Q: What does HSE06+D3(BJ) give for triclinic C6H2B2Cl2Se4 (P-1, triclinic)?
A: The calculated lowest direct bandgap is 3.922 eV.

Task: estimate the r2SCAN with HSE06's shift result for a-Ge0.48Se0.27Sb0.14Te0.11 (remark: a learned potential made the glass).
Answer: refractive index (1550 nm) 4.424

Q: What does r2SCAN+rVV10 give for P6_3/m Nb3Te4(10-10) grown on Cmcm indium phosphate (011)?
A: The minimum distance across the interface d_min is 1.99 Å and the potential step due to the interface dipole is -2.54 eV.

Q: What does r2SCAN meta-GGA give for a (11-2)-oriented surface of monoclinic SrGe(PO4)2 (C2/m, monoclinic) (top layer O, then O and 2 O)?
A: The surface energy σ is 0.72 J/m².

Task: estimate the r2SCAN+rVV10 result for monoclinic La5ScSe6 (C2/m, monoclinic).
Answer: width of the hyperbolic frequency range 0.00 eV and mean imaginary part of the interband dielectric function from 800 to 2500 nm 5.7

Task: estimate the r2SCAN meta-GGA result for Cs2CuPu3O12 (C2/m).
Answer: enthalpy of formation -2.24 eV/atom

Q: What does r2SCAN+rVV10 give for triclinic NaCmBr4 (P-1, triclinic)?
A: The splitting between the top valence band and the next same-spin band is 0.00 eV.

Q: What does r2SCAN with spin–orbit coupling give for MnRh4Zn2Sn (P4/mmm)?
A: The orbital moment per Rh atom (M ∥ c) is -0.006 Bohr magnetons.

Task: estimate the r2SCAN+rVV10 with HSE06 band edges result for a MoTeS/palladium disulfide heterobilayer.
Answer: conduction band offset of the top layer with respect to the bottom layer -0.691 eV

Q: What does r2SCAN meta-GGA give for monoclinic K2Be2O3 (P2_1/c, monoclinic)?
A: The valence-band separation Ev1 − Ev2 is 0.15 eV.

Task: estimate the r2SCAN+D3(BJ)-ATM result for monoclinic RbHgF2Br (P2_1/m, monoclinic).
Answer: enthalpy of formation -1.88 eV/atom

Q: What does r2SCAN meta-GGA give for monoclinic Y4AuSe2S (P2/m, monoclinic)?
A: The Bader partial charge averaged over Y sites is 1.76 e, the Bader partial charge averaged over Au sites is -2.27 e, the Bader partial charge averaged over Se sites is -1.56 e and the Bader partial charge averaged over S sites is -1.66 e.